CS2Sc4 in R-3m was studied in r²SCAN+rVV10, where its unit-cell volume (hexagonal axes, Z = 3) equals 365.4 Å³ and its volume per atom equals 17.40 Å³.
Fe2MgO6Pd in R3 was studied in r²SCAN, where its unit cell volume (hexagonal axes, 30 atoms) equals 307.8 Å³.
Within Stillinger-Weber (force field), SeTeZn2 in Pmc21 is found to have a cell volume of 205.0 Å³, a number of formula units Z of 2 and a volume per atom of 25.62 Å³.
Within r²SCAN+rVV10, GaI6In3K2 in C2/m is found to have a unit cell volume of 977.5 Å³ and a number of atoms in the cell of 24.
NbO4W in Pmn21 was studied in GGA-PBE, where its unit cell volume (Z = 2) equals 139.7 Å³.
Within r²SCAN, P2Sr in Pna21 is found to have a cell volume (12 atoms) of 324.8 Å³.
Within GGA-PBEsol, Ag3P7Pb in P21/m is found to have a conventional cell volume of 441.7 Å³, a number of formula units Z of 2 and a volume per atom of 20.08 Å³.
Within r²SCAN, Ge3Ir5Sr in Pnma is found to have a unit-cell volume (36 atoms) of 592.6 Å³.
Within r²SCAN, PdNiSi2 in P4/mmm is found to have a unit-cell volume (4 atoms) of 49.72 Å³.
Al5P2AsSb2 in R3m was studied in HSE, where its conventional cell volume (hexagonal axes, 30 atoms) equals 729.5 Å³.
RhTa in P4/mmm was studied in PET-MAD-S 1.6 (machine-learned potential), where its cell volume equals 31.21 Å³ and its number of atoms in the cell equals 2.
Within r²SCAN, Al8MoPt4TaTi2 in Fmm2 is found to have a cell volume of 993.3 Å³ and a number of formula units Z of 4.